Simulation summary

r²SCAN run on Ta2Co2Al (space group P4/mbm), +1.5% biaxial strain in the (001) plane finished: lattice strain perpendicular to the (001) planes = -1.658 %
r²SCAN run on Fe1 Pd1 Pt1 Ta1 (space group No. 119), -1% biaxial strain parallel to (001) finished: lattice strain perpendicular to the (001) planes = 1.043 %
r²SCAN run on Al5 Ru1 Ti1 (space group No. 123), -3% biaxial strain parallel to (001) finished: lattice strain perpendicular to the (001) planes = 2.227 %
HSE06 run on Ga4 In1 P4 Sb1 (space group No. 44), +1% biaxial strain parallel to (001) (remark: doubtful: the cell may not be fully relaxed) finished: lattice strain perpendicular to the (001) planes = -1.071 %
r²SCAN run on Ba1 F1 Se2 Y1 (space group No. 123), -1% biaxial strain parallel to (001) finished: lattice strain perpendicular to the (001) planes = 0.233 %
r²SCAN run on Pb2TiNbO6 (space group P4/mmm), -1% biaxial strain in the (001) plane finished: lattice strain perpendicular to the (001) planes = 0.750 %
r²SCAN run on Ba2 Hf1 O6 Zr1 (space group No. 123), -0.8% biaxial strain parallel to (001) finished: lattice strain perpendicular to the (001) planes = 0.428 %
r²SCAN run on Mn4 Ni1 Ta5 (space group No. 123), +1% biaxial strain parallel to (001) finished: lattice strain perpendicular to the (001) planes = -0.923 %